* Sr2AgMg (space group P21/m): vdW-DF-cx conventional cell volume 269.0 Å³, number of formula units Z 2
* monoclinic Hf$_2$GeO$_6$ (space group #14): r2SCAN meta-GGA cell volume V 765.4 Å³, number of atoms in the cell 72
* hexagonal B$_2$NAs (space group #187): rev-vdW-DF2 unit cell volume (4 atoms) 53.64 Å³
* tetragonal TaP (tantalum phosphide) (space group #109): HSE06 hybrid DFT conventional cell volume 124.7 Å³, number of formula units Z 4
* tetragonal zinc hafnium tungsten oxide ZnHfWO$_6$ (space group #113): r²SCANh unit cell volume 207.7 Å³, number of formula units Z 2
* orthorhombic strontium indium rhodium oxide SrInRhO$_4$ (space group #26): r2SCAN meta-GGA cell volume V 346.6 Å³, number of formula units Z 4, volume per atom 12.38 Å³
* L10 MnPd (space group P4/mmm): r2SCAN meta-GGA unit cell volume 29.38 Å³, number of formula units Z 1, volume per atom 14.69 Å³
* Hf3Co3Ge2Si (space group P-62m): DFT (PBEsol) cell volume V (9 atoms) 129.6 Å³, volume per atom 14.40 Å³
* orthorhombic intermetallic Pt$_3$Au$_2$Ag (space group #38): PET-OMAD-S (machine-learned potential) volume of the conventional unit cell (12 atoms) 190.6 Å³
* monoclinic MgCd$_3$SeTe$_3$ (space group #8): DFT (PBEsol) volume of the unit cell 517.8 Å³, number of formula units Z 2
* rhombohedral In$_2$Al$_3$AsBi$_4$ (space group #160): PBEsol+D3(BJ) volume of the unit cell (hexagonal axes) 941.7 Å³, number of atoms in the cell 30, volume per atom 31.39 Å³
* hexagonal intermetallic YPd$_2$Zn$_3$ (space group #191): r²SCAN+rVV10 unit cell volume 100.2 Å³, number of atoms in the cell 6
* Nb2W2Se5Te3 (space group P3m1): rev-vdW-DF2 unit cell volume (12 atoms) 277.9 Å³
* orthoferrite SmFeO$_3$ (space group #62): revPBE+D3 unit cell volume 234.0 Å³, number of formula units Z 4
* orthorhombic barium gold tin selenide BaAu$_2$SnSe$_4$ (space group #23): HSE06 hybrid DFT unit cell volume (16 atoms) 483.2 Å³
* cubic magnesium tin phosphide Mg$_6$Sn$_5$P$_{12}$ (space group #217): r2SCAN meta-GGA volume of the conventional unit cell 1257 Å³, number of formula units Z 2, volume per atom 27.32 Å³